Simulation summary

Compound & Symmetry & System & Method & Remark & Result & lab value \\
\hline
C$_{12}$H$_{10}$BrNO & P$\bar{1}$ & - & HSE06 & - & calculated energy gap 3.5 eV & - \\
AgAlCl4 & I-4 & (100) surface & r²SCAN+rVV10 & - & surface energy γ 0.2 J m-2 & - \\
BaLaAgTe$_{3}$ (barium lanthanum silver telluride) & P2$_{1}$/m & - & r²SCAN+rVV10 shifted to the HSE06 gap & - & real part of the refractive index at 589 nm with the electric field 34° off the a axis 3.03; refractive index at 589 nm at 48° to the c axis 3.10; refractive index at 589 nm for light polarized along b 3.13 & - \\
ZnAl2Se3S & P1 & - & r²SCAN & - & ε(0) 8 & - \\
tetragonal scheelite BiO$_{4}$V & - & Va$_{O}$ & r²SCAN with HSE06 band edges & further charges may be stable & E$_{ZPL}$ (hole capture, initial charge +1) 2.50 eV; lattice relaxation energy for hole capture by the +1 charge state 0.89 eV; mean energy of the phonons coupled to hole capture by a centre of charge +1 75 meV; lower-bound Huang-Rhys factor for capture of a hole by the defect with charge +1 12.0; crossing-point barrier for nonradiative multiphonon hole capture by the center in charge state +1 0.72 eV; PL peak position for radiative hole capture by the +1 charge state 1.60 eV & - \\
Y-Co-Ga compound Y$_{4}$Co$_{4}$Ga & C2/m & - & r²SCAN & - & zz component of the Ga electric-field-gradient tensor in its principal axis system 7.54 ×10²¹ V/m²; Ga quadrupolar asymmetry parameter η$_{Q}$ 0.87; absolute value of the nuclear quadrupole coupling constant of gallium 31.2 MHz; position of the highest-frequency peak in the gallium NQR spectrum 17.4 MHz & - \\
Li$_{5}$PSe & P4/mmm & - & PBEsol & - & calculated energy gap 1.3 eV & - \\
CdHfO$_{8}$P$_{2}$ & C2/m & - & r²SCAN shifted to the HSE06 gap & - & threshold energy for direct absorption of 1 per micrometer 6.32 eV; calculated absorption onset energy minus bandgap 0.71 eV; threshold energy for direct absorption of 10 per micrometer 6.96 eV; direct absorption coefficient at 589 nm 0.00 per μm; limiting efficiency of a 0.5-micrometre-thick solar cell based on the direct absorption spectrum 0.0 % & - \\
LaIn$_{2}$BiTe$_{4}$ (lanthanum indium bismuth telluride) & P2/m & - & SevenNet-l3i5 (machine-learned potential) & - & softest optical mode frequency at q = 0 (negative if unstable) 25.02 cm^-1 & - \\
Na$_{2}$Li$_{2}$TiS$_{4}$ (sodium lithium titanium sulfide) & I$\bar{4}$2m & - & r²SCAN & - & energy above the hull (EAH) 24 meV/atom; cohesive energy of the solid 3.91 eV per atom; density ρ 1.79 g/cm³ & - \\
Y$_{2}$FeIr$_{3}$P$_{4}$ (yttrium iron iridium phosphide) & P$\bar{4}$m2 & - & r²SCAN & - & D(E$_{F}$) with spin-orbit interaction 0.47 per eV per atom; cohesive energy per atom with spin-orbit coupling (SOC) 5.56 eV per atom & - \\
Al$_{2}$O$_{4}$Zn spinel & Fd$\bar{3}$m & - & PBE+D3 & of the electrons alone, at long wavelengths & refractive index n 1.86; birefringence δ 0.000 & refractive index = 1.78 (single crystal, at 589 nm, 298 K) \\
Mg2Cd2Zn2Te5S & C2 & - & SevenNet-0 (machine-learned potential) & without LO-TO splitting & highest-frequency Γ mode without LO–TO splitting 293 cm^-1 & - \\
BaBiO$_{3}$ (111) grown on MgO (100) & - & - & r²SCAN+rVV10 & - & ideal work of separation 0.86 J m-2; smallest cross-interface atomic separation 1.99 Å; interfacial dipole 0.09 eV & - \\
MgIrF6 & P312 & - & r²SCAN & - & lattice vibrational free energy at 50 K 56 meV/atom; lattice vibrational free energy at 100 K 54 meV/atom; lattice vibrational free energy at 200 K 43 meV/atom; lattice vibrational free energy at 298 K 24 meV/atom; lattice vibrational free energy at 600 K -72 meV/atom; lattice vibrational free energy at 1000 K -257 meV/atom & - \\
NaOsF$_{8}$ (sodium osmium fluoride) & P4/nmm & - & r²SCAN & - & average volume per atom 12 Å³/atom & - \\